When Ni3CoFe2 [P2/m, monoclinic] is calculated with DFT-LDA, the unit cell volume (6 atoms) is 61.62 Å³ and the volume per atom is 10.27 Å³. We ran BEEF-vdW on rock-salt zinc telluride [Fm-3m, cubic] and found that its unit cell volume is 198.9 Å³, its number of formula units Z is 4 and its volume per atom is 24.86 Å³. When AlAsSSe3 [P1, triclinic] is calculated with HISS, the unit cell volume (Z = 1) is 161.6 Å³. When Co5Fe4 [I4/mmm, tetragonal] is calculated with EAM (force field), the unit cell volume (18 atoms) is 203.9 Å³. When NaTlTeBr4Cl2 [C2, monoclinic] is calculated with r2SCAN meta-GGA, the unit cell volume (Z = 2) is 630.7 Å³. We ran HSE06 hybrid DFT on AgPd3 [Pmm2, orthorhombic] and found that its unit cell volume (4 atoms) is 62.42 Å³. When BaGa2As2 [P2/m] is calculated with r2SCAN+rVV10, the unit cell volume is 512.4 Å³ and the number of formula units Z is 4. We ran DFT (PBEsol) on Au6Ba2Ge3 [P-62m, hexagonal] and found that its unit cell volume (Z = 1) is 245.3 Å³. We ran optB88-vdW on WSTe [Cm, monoclinic] and found that its unit cell volume (12 atoms) is 270.5 Å³. When Sn2Si3C5 [P3m1] is calculated with PET-OMat-S (machine-learned potential), the unit cell volume is 128.0 Å³ and the number of formula units Z is 1. When Co2Cu3Ni3 [Pm] is calculated with HSE06 hybrid DFT (remark: doubtful: the cell isn't fully relaxed), the unit cell volume (8 atoms) is 95.77 Å³ and the volume per atom is 11.97 Å³. When AuInS2 [P3m1] is calculated with DFT (PBEsol), the unit cell volume (4 atoms) is 96.94 Å³. When AlGaN2 [P3m1] is calculated with PET-MAD-S 1.6 (machine-learned potential), the unit cell volume is 43.61 Å³ and the number of formula units Z is 1. We ran r2SCAN+rVV10 on NbTiPb2O6 [P4/mmm, tetragonal] and found that its unit cell volume is 127.0 Å³, its number of formula units Z is 1 and its volume per atom is 12.70 Å³. When Cs3OI [Pm-3m] is calculated with r2SCAN meta-GGA, the unit cell volume is 202.3 Å³ and the number of formula units Z is 1. When Tl4Pr3DyS8 [R-3m] is calculated with r2SCAN+rVV10, the unit cell volume (hexagonal axes) is 1320 Å³ and the number of atoms in the cell is 48. We ran DFT (PBEsol) on Fe2Co4CGe2 [I4/mmm] and found that its unit cell volume (Z = 2) is 184.0 Å³. We ran revPBE on alpha-MoSi2 [I4/mmm] and found that its unit cell volume (Z = 2) is 82.26 Å³ and its volume per atom is 13.71 Å³. When SrZnO2 [Pnma] is calculated with r2SCAN meta-GGA, the unit cell volume (16 atoms) is 220.0 Å³ and the volume per atom is 13.75 Å³. We ran MACE-MPA-0+D3(BJ) (machine-learned potential) on Sn2Ti2ZrS10 [C2/m, monoclinic] and found that its unit cell volume is 623.8 Å³ and its number of atoms in the cell is 30. When CrCuBaF7 [Cc, monoclinic] is calculated with r2SCAN+U, the unit cell volume (Z = 4) is 519.6 Å³. When NiPtV [P-6m2, hexagonal] is calculated with HSE06 hybrid DFT, the unit cell volume (Z = 1) is 38.24 Å³. We ran MACE-MPA-0 (machine-learned potential) on WCo2Si2 [I4/mmm, tetragonal] and found that its unit cell volume is 116.4 Å³ and its number of formula units Z is 2. We ran SevenNet-l3i5 (machine-learned potential) on Ge3Pb5 [Fmm2] (remark: doubtful: it relaxed to a cell whose proportions differ from the given one's by over 8%) and found that its unit cell volume is 1136 Å³ and its number of atoms in the cell is 32.